{"formula": "La3Pd8Ag", "sg": "R3m", "xc": "DFT-r2SCAN", "ε″ (interband, 0.5 eV)": 59, "ε″ (interband, 0.75 eV)": 42, "ε″ (interband, 1 eV)": 37, "ε″ (interband, 1.25 eV)": 28, "ε″ (interband, 1.5 eV)": 29, "ε″ (interband, 2 eV)": 19}
{"formula": "La2Pt2ScZr", "sg": "Ibam", "xc": "DFT-r2SCAN", "ε″ (interband, 3 eV)": 9.0, "ε″ (interband, 5 eV)": 10}
{"formula": "AgAuSi2Y", "sg": "I-4m2", "xc": "DFT-r2SCAN", "ε″ (interband, 3 eV)": 16, "ε″ (interband, 5 eV)": 8.7}
{"formula": "AuMg4PdRh2", "sg": "R-3m", "xc": "DFT-r2SCAN", "ε″ (interband, 0.5 eV)": 62, "ε″ (interband, 0.75 eV)": 44, "ε″ (interband, 1 eV)": 33, "ε″ (interband, 1.25 eV)": 26, "ε″ (interband, 1.5 eV)": 21, "ε″ (interband, 2 eV)": 15}
{"formula": "Au5Mg3", "sg": "P4/mmm", "xc": "DFT-r2SCAN", "ε″ (interband, 3 eV)": 5.4, "ε″ (interband, 5 eV)": 4.2}
{"formula": "Bi2Mg", "sg": "C2/m", "xc": "r²SCAN+rVV10", "ε″ (interband, 3 eV)": 14, "ε″ (interband, 5 eV)": 5.7}
{"formula": "O6RhSr2Ti", "sg": "Fm-3m", "xc": "DFT-r2SCAN", "ε″ (interband, 3 eV)": 5.5, "ε″ (interband, 5 eV)": 7.4}
{"formula": "GaW3", "sg": "Pm-3n", "xc": "DFT-r2SCAN", "ε″ (interband, 0.5 eV)": 40, "ε″ (interband, 0.75 eV)": 49, "ε″ (interband, 1 eV)": 27, "ε″ (interband, 1.25 eV)": 21, "ε″ (interband, 1.5 eV)": 29, "ε″ (interband, 2 eV)": 30}
{"formula": "Pd5Cu2Ag", "sg": "I4/mmm", "xc": "DFT-r2SCAN", "ε″ (interband, 0.5 eV)": 53, "ε″ (interband, 0.75 eV)": 32, "ε″ (interband, 1 eV)": 30, "ε″ (interband, 1.25 eV)": 26, "ε″ (interband, 1.5 eV)": 21, "ε″ (interband, 2 eV)": 16}
{"formula": "BiGaPd2", "sg": "Pmmn", "xc": "DFT-r2SCAN", "ε″ (interband, 3 eV)": 11, "ε″ (interband, 5 eV)": 6.9}
{"formula": "LaPtCuGa5", "sg": "Imm2", "xc": "DFT-r2SCAN", "ε″ (interband, 0.5 eV)": 91, "ε″ (interband, 0.75 eV)": 48, "ε″ (interband, 1 eV)": 34, "ε″ (interband, 1.25 eV)": 34, "ε″ (interband, 1.5 eV)": 30, "ε″ (interband, 2 eV)": 27}
{"formula": "TiRhPdAu", "sg": "Pmmm", "xc": "DFT-r2SCAN", "ε″ (interband, 0.5 eV)": 12, "ε″ (interband, 0.75 eV)": 18, "ε″ (interband, 1 eV)": 27, "ε″ (interband, 1.25 eV)": 40, "ε″ (interband, 1.5 eV)": 51, "ε″ (interband, 2 eV)": 51}
{"formula": "Al4Au4Ba3", "sg": "I-43m", "xc": "DFT-r2SCAN", "ε″ (interband, 0.5 eV)": 51, "ε″ (interband, 0.75 eV)": 44, "ε″ (interband, 1 eV)": 41, "ε″ (interband, 1.25 eV)": 23, "ε″ (interband, 1.5 eV)": 23, "ε″ (interband, 2 eV)": 13}
{"formula": "N8Nb3Sc3Ti", "sg": "R-3m", "xc": "DFT-r2SCAN", "ε″ (interband, 0.5 eV)": 23, "ε″ (interband, 0.75 eV)": 12, "ε″ (interband, 1 eV)": 8.9, "ε″ (interband, 1.25 eV)": 5.6, "ε″ (interband, 1.5 eV)": 4.4, "ε″ (interband, 2 eV)": 7.9}
{"formula": "SrHf3N4", "sg": "P63/mmc", "xc": "DFT-r2SCAN", "ε″ (interband, 3 eV)": 2.5, "ε″ (interband, 5 eV)": 4.6}
{"formula": "Au8Ga2Sn", "sg": "C2/m", "xc": "DFT-r2SCAN", "ε″ (interband, 0.5 eV)": 106, "ε″ (interband, 0.75 eV)": 72, "ε″ (interband, 1 eV)": 54, "ε″ (interband, 1.25 eV)": 40, "ε″ (interband, 1.5 eV)": 27, "ε″ (interband, 2 eV)": 17}
{"formula": "GeNbPt", "sg": "Pnma", "xc": "DFT-r2SCAN", "ε″ (interband, 3 eV)": 16, "ε″ (interband, 5 eV)": 11}
{"formula": "Ru5Sc2Si2Ta", "sg": "P4/mbm", "xc": "DFT-r2SCAN", "ε″ (interband, 3 eV)": 23, "ε″ (interband, 5 eV)": 15}
{"formula": "half-Heusler PtSbYb", "xc": "DFT-r2SCAN", "ε″ (interband, 3 eV)": 16, "ε″ (interband, 5 eV)": 13}
{"formula": "C36 Laves phase Cr2Ti", "xc": "DFT-r2SCAN", "ε″ (interband, 3 eV)": 22, "ε″ (interband, 5 eV)": 9.0}
{"formula": "Be2Co3Si", "sg": "P-3m1", "xc": "DFT-r2SCAN", "ε″ (interband, 0.5 eV)": 21, "ε″ (interband, 0.75 eV)": 16, "ε″ (interband, 1 eV)": 16, "ε″ (interband, 1.25 eV)": 18, "ε″ (interband, 1.5 eV)": 18, "ε″ (interband, 2 eV)": 19}
{"formula": "Ba3Pt3Sn", "sg": "Cmcm", "xc": "DFT-r2SCAN", "ε″ (interband, 3 eV)": 9.0, "ε″ (interband, 5 eV)": 6.0}
{"formula": "Br6K2Ni", "sg": "Fm-3m", "xc": "r²SCAN+U+rVV10", "ε″ (interband, 0.5 eV)": 19, "ε″ (interband, 0.75 eV)": 16, "ε″ (interband, 1 eV)": 8.0, "ε″ (interband, 1.25 eV)": 2.0, "ε″ (interband, 1.5 eV)": 0.98, "ε″ (interband, 2 eV)": 0.71}
{"formula": "Al2Cu3Pd3", "sg": "Pmmm", "xc": "DFT-r2SCAN", "ε″ (interband, 3 eV)": 8.9, "ε″ (interband, 5 eV)": 5.8}